{"compound": "Pt5AuP", "space_group": "P4/mmm", "method": "LDA", "unit-cell volume (Z = 1) [Å³]": 105.7, "volume per atom [Å³]": 15.10}
{"compound": "NbIrZn", "space_group": "P-62m", "method": "r2SCAN", "unit-cell volume [Å³]": 137.1, "number of atoms in the cell": 9}
{"compound": "Ba2SrCaO4", "space_group": "P2/m", "method": "r2SCAN", "unit-cell volume (8 atoms) [Å³]": 146.1}
{"compound": "MgCoB", "space_group": "P4/nmm", "method": "r2SCAN", "unit-cell volume (Z = 2) [Å³]": 69.27}
{"compound": "LaSeO3F", "space_group": "P21/m", "method": "HISS", "unit-cell volume [Å³]": 233.7, "number of atoms in the cell": 12, "volume per atom [Å³]": 19.48}
{"compound": "WMo5", "space_group": "P2/m", "method": "PET-OMAD-S (machine-learned potential)", "unit-cell volume [Å³]": 92.39, "number of formula units Z": 1, "volume per atom [Å³]": 15.40}
{"compound": "Li2TaNbO6", "space_group": "R-3", "method": "WC", "unit-cell volume (hexagonal axes, 30 atoms) [Å³]": 319.9, "volume per atom [Å³]": 10.66}
{"compound": "NaVO3·H2O", "space_group": "P21", "method": "r2SCAN", "unit-cell volume [Å³]": 192.0, "number of formula units Z": 2}
{"compound": "MgHfPt2Sb2", "space_group": "I-42d", "method": "r2SCAN", "unit-cell volume [Å³]": 509.3, "number of atoms in the cell": 24}
{"compound": "LiUBr5", "space_group": "C2/c", "method": "r2SCAN+U", "unit-cell volume [Å³]": 1030, "number of formula units Z": 4}
{"compound": "rocksalt ZnO", "method": "PET-MAD-S 1.6 (machine-learned potential)", "unit-cell volume (8 atoms) [Å³]": 77.48}
{"compound": "Sr2ZnPbS4", "space_group": "P2/m", "method": "r2SCAN", "unit-cell volume [Å³]": 199.9, "number of atoms in the cell": 8}
{"compound": "ordered Mg0.6Zn0.4O", "space_group": "I4/mmm", "method": "PBE+D3", "unit-cell volume (20 atoms) [Å³]": 192.1, "volume per atom [Å³]": 9.603}
{"compound": "YAgSe2", "space_group": "P212121", "method": "r2SCAN+rVV10", "unit-cell volume (Z = 4) [Å³]": 391.7}
{"compound": "Cu2CrGeSe4", "space_group": "I-42m", "method": "PBEsol", "unit-cell volume (16 atoms) [Å³]": 345.4}
{"compound": "BaYCuFeO5", "space_group": "P4mm", "method": "r2SCAN", "unit-cell volume [Å³]": 115.0, "number of formula units Z": 1}